hexagonal TiMoSe₂O₂ (P6̄m2, #187) was studied in PBE+D3(BJ), where its unit-cell volume (Z = 1) equals 89.95 Å³.
LiSrAlF6 (P-31c) was studied in r2SCAN0, where its unit-cell volume equals 225.0 Å³ and its number of formula units Z equals 2.
monoclinic RaFeO₃ (C2/c, #15) was studied in r2SCAN+U, where its unit-cell volume (40 atoms) equals 598.8 Å³.
Sc3Hf6Co8 (P2/m) was studied in r2SCAN, where its unit-cell volume (Z = 2) equals 550.5 Å³ and its volume per atom equals 16.19 Å³.
Within HSE06, Sr2BiSbO6 (R3) is found to have a unit-cell volume (hexagonal axes, Z = 3) of 468.6 Å³ and a volume per atom of 15.62 Å³.
monoclinic CsAuS₃ (P2₁/c, #14) was studied in r2SCAN+rVV10, where its unit-cell volume (20 atoms) equals 570.6 Å³.
orthorhombic K₂BaCdBiSb (I2₁2₁2₁, #24) was studied in PBE0, where its unit-cell volume equals 974.4 Å³ and its number of formula units Z equals 4.
Within PBEsol, monoclinic InVSe₄ (P2₁/c, #14) is found to have a unit-cell volume of 252.8 Å³ and a number of formula units Z of 2.
Within LAK, hexagonal LiO (P6̄2m, #189) is found to have a unit-cell volume (12 atoms) of 97.79 Å³ and a volume per atom of 8.149 Å³.
cubic RuCoAl₂ (Fm3̄m, #225) was studied in PBE, where its unit-cell volume (Z = 4) equals 202.2 Å³.
monoclinic Ta₅W₃N₆ (C2/m, #12) was studied in PBEsol, where its unit-cell volume equals 315.2 Å³, its number of formula units Z equals 2 and its volume per atom equals 11.26 Å³.
Within rigid-ion Morse (force field), β-quartz GeO₂ (P6₂22, #180) is found to have a unit-cell volume (Z = 3) of 153.8 Å³ and a volume per atom of 17.09 Å³.
Within r2SCAN+D4, Heusler Co₂MnSi is found to have a unit-cell volume (16 atoms) of 172.6 Å³ and a volume per atom of 10.79 Å³.
Within GFN1-xTB (tight binding), monoclinic SnSi₄ (Cm, #8) is found to have a unit-cell volume of 471.6 Å³ and a number of formula units Z of 4.
tetragonal YbCuAs₂ (P4/nmm, #129) was studied in r2SCAN, where its unit-cell volume (Z = 2) equals 147.8 Å³ and its volume per atom equals 18.48 Å³.
Within optB86b-vdW, tetragonal SrLa₂AlO (P4/mmm, #123) is found to have a unit-cell volume of 127.9 Å³, a number of atoms in the cell of 5 and a volume per atom of 25.57 Å³.
rhombohedral MgAgCl₃ (R3̄, #148) was studied in PBEsol, where its unit-cell volume (hexagonal axes, 30 atoms) equals 647.3 Å³.
Within r2SCAN+rVV10, cubic Sc₂Rh₆B (Fm3̄m, #225) is found to have a unit-cell volume (36 atoms) of 500.4 Å³ and a volume per atom of 13.90 Å³.
orthorhombic Sc₂O₃ (Pbcn, #60) was studied in PBE, where its unit-cell volume (20 atoms) equals 231.5 Å³.
Within MACE-MPA-0 (machine-learned potential), hexagonal YPtPdIn (P6₃mc, #186) is found to have a unit-cell volume (Z = 2) of 166.6 Å³.
Within LDA, PdS (P42/mmc) is found to have a unit-cell volume of 71.62 Å³ and a number of formula units Z of 2.
Within r2SCAN, hexagonal Mo₂P₃ (P6̄m2, #187) is found to have a unit-cell volume of 77.90 Å³ and a number of atoms in the cell of 5.
Within SevenNet-0 (machine-learned potential), monoclinic Y₂O₃ (P2₁/m, #11) is found to have a unit-cell volume of 282.1 Å³ and a number of atoms in the cell of 20.
Within PBEsol, triclinic ordered PbHf₀.₅Zr₀.₅O₃ (P1, #1) is found to have a unit-cell volume (10 atoms) of 142.3 Å³.